First-principles data

When HfRbF5 (Cmce, #64) is calculated with DFT-r2SCAN (remark: without LO-TO splitting), the highest-frequency Γ mode without LO–TO splitting is 625 1/cm.
When BiLiSe2 (R-3m, #166) is calculated with DFT-PBEsol, the bulk modulus K is 42 GPa.
We ran DFT-r2SCAN on CaSr2C3S (P21, #4) (no spin) and found that its average volume per atom is 20 Å^3/atom.
We ran DFT-r2SCAN on SnHgTl2Se4 (I-42m, #121) and found that its average volume per atom is 29 Å^3/atom.
When Ga2AuMg6 (P-62c, #190) is calculated with DFT-r2SCAN, the integrated solar absorptance A_sol of an optically flat surface is 24 %, the −ε′/ε″ (300 nm) is 2.32, the R at 300 nm is 78 %, the luminous transmittance in daylight (10 nm film) is 15 %, the ΔR between polarizations at 300 nm is 3 points and the intermediate principal plasma energy normalized to the largest is 1.
We ran DFT-PBEsol on zinc-blende indium antimonide (wavelength: 250, thickness: 10) (remark: only rough, in a semimetal) and found that its intermediate principal plasma energy normalized to the largest is 1.
When MoW2Ta (Pmmm, #47) is calculated with DFT-PBEsol, the a-axis lattice constant is 3.174 angstrom, the length of lattice vector b is 4.474 angstrom, the c is 4.509 angstrom, the ρ_calc is 16.71 g cm⁻³ and the avg. NN distance rNN is 2.743 angstrom.
When In3AlGa4P8 (R3m, #160) is calculated with MACE-MPA-0 (machine-learned potential), the single-crystal elastic constant C44 is 34.16 GPa, the νH is 0.288, the Vickers hardness HV from an empirical formula is 5.697 GPa, the polycrystalline P-wave velocity is 5.599 km s⁻¹, the vt (polycrystal) is 3.056 km s⁻¹ and the ΘD (elastic) is 356.4 K.
We ran HSE06 under pressure (with r²SCAN's cells and pressures) on CsLiThSe3 (Cmcm) and found that its volume deformation potential aV of the smallest direct HSE06 gap is 1.07 eV.
We ran SCAN on a freestanding sheet of Bi2Sb2SeSTe4 and found that its conduction band minimum below the vacuum level is 4.4 eV.
When CdSe (P3221) is calculated with r²SCAN+D4, the computed Eg^dir is 1.097 eV. In experiments on CdSe (hexagonal, P63mc), the band gap is 1.7 eV.
When monoclinic GaInO3 is calculated with r²SCAN+rVV10 (remark: without LO-TO splitting), the highest-frequency Γ mode without LO–TO splitting is 734 1/cm.